Sc8As4PS3 [R-3m] | DFT (r2SCAN) | resistivity at 300 K with current parallel to a: 17 μΩ cm | c-axis resistivity at 300 K: 17 μΩ cm
Ti4C3O [R-3m, rhombohedral] | DFT (r2SCAN) | resistivity at 300 K with current parallel to a: 30 μΩ cm | c-axis resistivity at 300 K: 83 μΩ cm